hexagonal La6InSn2 (P-62m); r²SCAN; conventional cell volume: 305.6 Å³; number of atoms in the cell: 9
spinel LiTi2O4 (Fd-3m); GGA-PBEsol; conventional cell volume (Z = 8): 582.4 Å³
monoclinic BiSbTe3 (P2/m); PET-OMat-S+D3(BJ) (machine-learned potential); conventional cell volume (Z = 2): 329.8 Å³
orthorhombic Zr3MoSi2 (Fmm2); r²SCAN; conventional cell volume (24 atoms): 428.0 Å³
orthorhombic OsGa2 (Fddd); GGA-PBEsol; conventional cell volume: 336.4 Å³; number of formula units Z: 8; volume per atom: 14.02 Å³
orthorhombic sodium ditungstate (Na2W2O7) (Cmce); r2SCANh; conventional cell volume: 1256 Å³; number of atoms in the cell: 88
rhombohedral ScGaN2 (R-3m); GGA-PBEsol; conventional cell volume (hexagonal axes): 123.2 Å³; number of formula units Z: 3
SnS2 (R-3m); rev-vdW-DF2; conventional cell volume (hexagonal axes): 627.6 Å³; number of atoms in the cell: 27
monoclinic KAgAlF6 (C2); DFT-LDA; conventional cell volume: 265.6 Å³; number of formula units Z: 2
tetragonal K2TaNbS6 (P4/mmm); SevenNet-0 (machine-learned potential); conventional cell volume: 227.7 Å³; number of formula units Z: 1
triclinic beryllium carbonate (BeCO3) (P1); r2SCAN+rVV10; conventional cell volume: 44.20 Å³; number of formula units Z: 1; volume per atom: 8.840 Å³
tetragonal CsTl2FeCl5 (I4/mcm); r2SCAN+U+rVV10; conventional cell volume: 1052 Å³; number of atoms in the cell: 36; volume per atom: 29.21 Å³
In4GaP2As3 (C2); GGA-PBEsol; conventional cell volume: 516.1 Å³; number of atoms in the cell: 20
trigonal Sr2SF2 (P-3m1); r²SCAN; conventional cell volume (5 atoms): 103.7 Å³; volume per atom: 20.74 Å³
triclinic C12H16Cl2O3S (P-1); r2SCAN+rVV10; conventional cell volume: 670.5 Å³; number of atoms in the cell: 68
rhombohedral LaCo12B6 (R-3m); r²SCAN; conventional cell volume (hexagonal axes, 57 atoms): 569.4 Å³
tetragonal TiNbAl6 (P4/mmm); vdW-DF3-opt1; conventional cell volume: 125.3 Å³; number of atoms in the cell: 8; volume per atom: 15.67 Å³
tetragonal SrCa2CrO5 (I4/mcm); GGA-PBE; conventional cell volume (Z = 4): 491.8 Å³
BaCaTi2O6 (P4/mmm); GGA-PBE; conventional cell volume: 124.2 Å³; number of formula units Z: 1
trigonal Cr3NiSb4 (P-3m1); GGA-PBEsol; conventional cell volume: 149.7 Å³; number of formula units Z: 1
tetragonal Ba2In7Sn (P-4m2); PET-OMat-S (machine-learned potential); conventional cell volume: 316.5 Å³; number of atoms in the cell: 10
rhombohedral IrNi3 (R-3m); GGA-PBE; conventional cell volume (hexagonal axes, Z = 3): 145.9 Å³; volume per atom: 12.16 Å³
tetragonal WPd3In2 (P4/mmm); GGA-PBEsol; conventional cell volume (Z = 1): 97.62 Å³; volume per atom: 16.27 Å³
orthorhombic ScCo6Ge6 (Imm2); r²SCAN; conventional cell volume: 334.4 Å³; number of formula units Z: 2; volume per atom: 12.86 Å³